First-principles data

When monoclinic Al2CoFe (P2/m, no. 10) is calculated with r²SCAN, the cell volume (Z = 2) is 95.52 Å³ and the volume per atom is 11.94 Å³. When monoclinic ZnLi2Cu2Au4 (C2/m, no. 12) is calculated with HSE, the volume of the conventional unit cell is 271.7 Å³ and the number of formula units Z is 2. When rhombohedral Ti2NiCoO6 (R3, no. 146) is calculated with PET-OMat-S (machine-learned potential), the cell volume V (hexagonal axes, 30 atoms) is 313.9 Å³. We ran r²SCAN on alpha-Ti and found that its unit-cell volume (2 atoms) is 34.61 Å³.